Calculated properties

Crystal	Space group	Method	Result
Mg2Au2Al3	C2/m	r2SCAN	volume of the conventional unit cell (Z = 2) 253.3 Å³
rhombohedral ScGaAlInO6	R3, No. 146	LDA	volume of the conventional unit cell (hexagonal axes) 302.9 Å³; number of formula units Z 3
triclinic C11H8AgN5O3	P-1, No. 2	r²SCAN+rVV10	volume of the conventional unit cell 556.1 Å³; number of atoms in the cell 56
trigonal Ti3Au2B4	P-3m1, No. 164	r2SCAN	volume of the conventional unit cell 103.8 Å³; number of formula units Z 1
tetragonal ScPd9In2	P4/mmm, No. 123	r2SCAN	volume of the conventional unit cell 190.7 Å³; number of formula units Z 1
tetragonal CuSnO2	P4/nmm, No. 129	PBE+D3(BJ)	volume of the conventional unit cell 115.1 Å³; number of atoms in the cell 8; volume per atom 14.38 Å³
monoclinic Ca2Ti2SnO8	C2/m, No. 12	HSE06	volume of the conventional unit cell 334.2 Å³; number of formula units Z 2
orthorhombic Ce(CN2)F	Cmcm, No. 63	r2SCAN	volume of the conventional unit cell 258.8 Å³; number of atoms in the cell 20
orthorhombic germyl chloride	Cmc21, No. 36	LDA	volume of the conventional unit cell 274.2 Å³; number of atoms in the cell 20
tetragonal LaYNb4Ru6	I4/mmm, No. 139	r2SCAN	volume of the conventional unit cell (Z = 2) 423.5 Å³
orthorhombic germanium(II) sulfide	-	HSE06	volume of the conventional unit cell (8 atoms) 174.6 Å³; volume per atom 21.82 Å³
tetragonal Ag2MgI4	I-4, No. 82	r²SCAN+rVV10	volume of the conventional unit cell (Z = 2) 503.4 Å³